Computed values

Ta4Pd3Pt in Fmm2 by MACE-MPA-0 (machine-learned potential) → bulk modulus 210 GPa
Zr5Nb2 in I4/mmm by r²SCAN → CIELAB lightness 78, CIELAB red-green coordinate a* 4, colour coordinate b* 1, chroma (C*ab) 4
orthorhombic YCrWO₆ in Pna2₁, orthorhombic by HSE → high-frequency dielectric constant 4.77, n 2.19, n_max − n_min 0.093, reflectivity below the band gap 0.138, αe 13.7 Å³ per formula unit
trigonal AlSiSe₃ in P3̄1m, trigonal, (101̄3) surface plane, terminated by Se over Se, a half-occupied layer of Si, Se, Al, Se and Se, from the bulk band edges by r²SCAN+rVV10 → surface ionization potential 6.1 eV
tetragonal TaOs₂ in I4₁/amd, tetragonal by r²SCAN → formation energy from the elements -0.2 eV/atom
rhombohedral CaSnF₆ in R3̄, rhombohedral, (011̄2) surface plane by HSE06, as a correction to r²SCAN+rVV10 → surface HSE06 ionization potential 11.74 eV, electron affinity χ of the lowest-energy surface calculated with HSE06 3.62 eV
FeRu in Pm-3m by r²SCAN → V/N 13 Å³ per atom
La3SiTe2 in Immm by r²SCAN+rVV10 → bare Drude plasma energy 3.31 eV, minimum unscreened plasma energy over polarizations 3.21 eV, energy of the lowest plasmon mode 0.90 eV, width Δ(ħω) of the transparency band above the plasmon 0.01 eV, solar absorptance αs (opaque) 65 %, luminous transmittance of a 10 nm thick film 48 %